Calculated properties

crystal	space group	case	theory	result
cubic Ni4 Pd1 Y1	F4̄3m, No. 216	-	DFT (r2SCAN)	Curie point 277 K; T_MFA 377 K; θCW 377 K; width of the magnon spectrum 603 meV
orthorhombic Cd3 Se4 Te1 Zn2(010)	Imm2, No. 44	CdSe-terminated, with Zn beneath, from the bulk band edges	r2SCAN+rVV10	surface EA 4.56 eV